Task: estimate the r²SCAN result for W<sub>2</sub>SiO<sub>6</sub> (space group P1) (nonmagnetic calculation).
Answer: formation energy per atom -2.3 eV/atom

Q: What does r2SCAN+SOC give for Cs<sub>4</sub>HBr<sub>2</sub>F (space group P2/m)?
A: The valence-band spin splitting is 0.00 meV, the linear-in-k valence-band spin-splitting parameter is 0.00 eV Å, the spin-splitting energy ΔE (CB) is 0.00 meV and the k-linear conduction-band spin-splitting coefficient is 0.00 eV Å.

Q: What does r2SCAN+U give for SrCrAsO<sub>6</sub> (space group P312) (T/K = 300)?
A: The cubic anharmonic force as a percentage of the harmonic force at classical thermal displacements is 14, the four-phonon percentage of the total scattering rate of heat-carrying phonons is 4 and the tunnelling contribution as a percentage of thermal conductivity is 8.

Q: What does r²SCAN give for La2TiZnSb2O2 (space group P-4m2)?
A: The formation energy per atom is -2.0 eV/atom.

Task: estimate the r2SCAN with HSE06 band edges result for Nd on Hf's site in HfSiO4 (space group I41/amd) (remark: further charges may be stable).
Answer: zero-phonon line energy E<sub>ZPL</sub> for capture of an electron by the defect with charge 0 6.42 eV, Franck–Condon relaxation energy on electron trapping by the 0 charge state 1.06 eV, average vibrational quantum for electron capture by a centre of charge 0 74 meV, lower limit of the Huang-Rhys parameter for electron capture at q = 0 14.3, classical barrier height E<sub>b</sub> for radiationless electron capture at defect charge 0 6.80 eV and luminescence peak if a centre of charge 0 captures an electron radiatively 5.36 eV

Task: estimate the r²SCAN result for TiVMn<sub>2</sub> (space group Fm-3m).
Answer: formation energy per atom -0.2 eV/atom

Q: What does r²SCAN give for Dy<sub>3</sub>Ru<sub>4</sub>Al<sub>12</sub> (space group P6<sub>3</sub>/mmc)?
A: The shear modulus is 81.3 GPa, the Young's modulus is 202 GPa, the Poisson ratio is 0.24, the density ρ is 6.39 g/cm3, the B is 132 GPa and the universal anisotropy index A^U is 0.07.
Measurements on it find a density of 6.3 g/cm³ (Gd3Ru4Al12 type, single crystal, 298 K).

Task: estimate the r²SCAN result for Y<sub>10</sub>Sn<sub>3</sub>As<sub>3</sub> (space group P-62m).
Answer: CIELAB lightness L* 71, a* 3, CIELAB b* (+ yellow, − blue) 1 and C* 3